| compound | case | functional | result |
|---|---|---|---|
| Si | interstitial Co | HSE06 hybrid DFT | net spin moment (charge +1) 2 μB |
| 4H-SiC | complex of a Si monovacancy and F on the C site | HSE06 hybrid DFT | net spin moment (charge +2) 1 μB; net spin moment (charge +1) 2 μB; net spin moment (charge 0) 1 μB; net spin moment (charge -1) 0 μB; net spin moment (charge -2) 1 μB; net spin moment (charge -3) 0 μB |